{"formula": "RbAlO2", "sg": "Pbca", "case": "temperature: 300", "xc": "Boltzmann equation in PET-MAD, on a structure that the potential relaxed and DFT didn't", "average lattice thermal conductivity at room temperature from the Boltzmann transport equation with a machine-learned potential [W/mK]": 1.93, "lattice thermal conductivity along the most conductive direction at room temperature from the Boltzmann transport equation with a machine-learned potential [W/mK]": 2.06, "lowest principal lattice thermal conductivity (LTC) at room temperature from a phonon BTE calculation with a machine learning potential (MLP) [W/mK]": 1.77, "κ_L anisotropy (max/min) at room temperature from the phonon BTE with an ML potential": 1.17, "average isotopically pure lattice thermal conductivity at room temperature (BTE, machine-learning potential) [W/mK]": 1.93, "average phonon linewidth-to-frequency ratio at room temperature from the Boltzmann transport equation with a machine-learned interatomic potential [%]": 7.50}
{"formula": "Rb2TlBiTe3", "sg": "P213", "case": "temperature: 300", "xc": "Boltzmann equation in PET-MAD, on a structure that the potential relaxed and DFT didn't", "average lattice thermal conductivity at room temperature from the Boltzmann transport equation with a machine-learned potential [W/mK]": 0.31, "lattice thermal conductivity along the most conductive direction at room temperature from the Boltzmann transport equation with a machine-learned potential [W/mK]": 0.31, "lowest principal lattice thermal conductivity (LTC) at room temperature from a phonon BTE calculation with a machine learning potential (MLP) [W/mK]": 0.31, "κ_L anisotropy (max/min) at room temperature from the phonon BTE with an ML potential": 1.00, "average isotopically pure lattice thermal conductivity at room temperature (BTE, machine-learning potential) [W/mK]": 0.31, "average phonon linewidth-to-frequency ratio at room temperature from the Boltzmann transport equation with a machine-learned interatomic potential [%]": 5.07}
{"formula": "CsNaO₁₂Si₄V₂", "sg": "C2/m", "case": "temperature: 300", "xc": "Boltzmann equation in PET-OMat, on a structure that the potential relaxed and DFT didn't", "average lattice thermal conductivity at room temperature from the Boltzmann transport equation with a machine-learned potential [W/mK]": 10.57, "lattice thermal conductivity along the most conductive direction at room temperature from the Boltzmann transport equation with a machine-learned potential [W/mK]": 15.55, "lowest principal lattice thermal conductivity (LTC) at room temperature from a phonon BTE calculation with a machine learning potential (MLP) [W/mK]": 1.25, "κ_L anisotropy (max/min) at room temperature from the phonon BTE with an ML potential": 12.47, "average isotopically pure lattice thermal conductivity at room temperature (BTE, machine-learning potential) [W/mK]": 10.61, "average phonon linewidth-to-frequency ratio at room temperature from the Boltzmann transport equation with a machine-learned interatomic potential [%]": 1.06}
{"formula": "BaCo₂Ni₂O₈", "sg": "Cmcm", "case": "temperature: 300", "xc": "Boltzmann equation in PET-MAD, on a structure that the potential relaxed and DFT didn't", "average lattice thermal conductivity at room temperature from the Boltzmann transport equation with a machine-learned potential [W/mK]": 21.05, "lattice thermal conductivity along the most conductive direction at room temperature from the Boltzmann transport equation with a machine-learned potential [W/mK]": 30.71, "lowest principal lattice thermal conductivity (LTC) at room temperature from a phonon BTE calculation with a machine learning potential (MLP) [W/mK]": 4.79, "κ_L anisotropy (max/min) at room temperature from the phonon BTE with an ML potential": 6.41, "average isotopically pure lattice thermal conductivity at room temperature (BTE, machine-learning potential) [W/mK]": 21.78, "average phonon linewidth-to-frequency ratio at room temperature from the Boltzmann transport equation with a machine-learned interatomic potential [%]": 0.68}
{"formula": "MgV₂O₆ (magnesium metavanadate)", "sg": "C2/m", "case": "temperature: 300", "xc": "Boltzmann equation in PET-MAD, on a structure that the potential relaxed and DFT didn't", "average lattice thermal conductivity at room temperature from the Boltzmann transport equation with a machine-learned potential [W/mK]": 4.55, "lattice thermal conductivity along the most conductive direction at room temperature from the Boltzmann transport equation with a machine-learned potential [W/mK]": 6.19, "lowest principal lattice thermal conductivity (LTC) at room temperature from a phonon BTE calculation with a machine learning potential (MLP) [W/mK]": 3.12, "κ_L anisotropy (max/min) at room temperature from the phonon BTE with an ML potential": 1.98, "average isotopically pure lattice thermal conductivity at room temperature (BTE, machine-learning potential) [W/mK]": 4.56, "average phonon linewidth-to-frequency ratio at room temperature from the Boltzmann transport equation with a machine-learned interatomic potential [%]": 3.89}
{"formula": "CsLiO₁₂Sc₂Si₄", "sg": "C2/m", "case": "temperature: 300", "xc": "Boltzmann equation in PET-MAD, on a structure that the potential relaxed and DFT didn't", "average lattice thermal conductivity at room temperature from the Boltzmann transport equation with a machine-learned potential [W/mK]": 7.05, "lattice thermal conductivity along the most conductive direction at room temperature from the Boltzmann transport equation with a machine-learned potential [W/mK]": 10.36, "average isotopically pure lattice thermal conductivity at room temperature (BTE, machine-learning potential) [W/mK]": 7.09, "wave-like tunneling fraction of κ_L at room temperature from the Boltzmann transport equation with a machine learning potential [%]": 7.10, "τ_4ph⁻¹/τ_tot⁻¹ for heat-carrying phonons at room temperature (machine-learned potential, Boltzmann equation) [%]": 5.3}
{"formula": "Ba₃Gd₂O₁₂Te₂", "sg": "P4₂/mcm", "case": "temperature: 300", "xc": "Boltzmann equation in PET-OMat, on a structure that the potential relaxed and DFT didn't", "average lattice thermal conductivity at room temperature from the Boltzmann transport equation with a machine-learned potential [W/mK]": 2.83, "lattice thermal conductivity along the most conductive direction at room temperature from the Boltzmann transport equation with a machine-learned potential [W/mK]": 3.31, "lowest principal lattice thermal conductivity (LTC) at room temperature from a phonon BTE calculation with a machine learning potential (MLP) [W/mK]": 2.59, "κ_L anisotropy (max/min) at room temperature from the phonon BTE with an ML potential": 1.28, "average isotopically pure lattice thermal conductivity at room temperature (BTE, machine-learning potential) [W/mK]": 2.84, "average phonon linewidth-to-frequency ratio at room temperature from the Boltzmann transport equation with a machine-learned interatomic potential [%]": 2.02}
{"formula": "Mg₇S₃Se₄", "sg": "R3̄", "case": "temperature: 300", "xc": "Boltzmann equation in PET-MAD, on a structure that the potential relaxed and DFT didn't", "average lattice thermal conductivity at room temperature from the Boltzmann transport equation with a machine-learned potential [W/mK]": 3.00, "lattice thermal conductivity along the most conductive direction at room temperature from the Boltzmann transport equation with a machine-learned potential [W/mK]": 3.11, "lowest principal lattice thermal conductivity (LTC) at room temperature from a phonon BTE calculation with a machine learning potential (MLP) [W/mK]": 2.95, "κ_L anisotropy (max/min) at room temperature from the phonon BTE with an ML potential": 1.05, "average isotopically pure lattice thermal conductivity at room temperature (BTE, machine-learning potential) [W/mK]": 3.03, "average phonon linewidth-to-frequency ratio at room temperature from the Boltzmann transport equation with a machine-learned interatomic potential [%]": 3.07}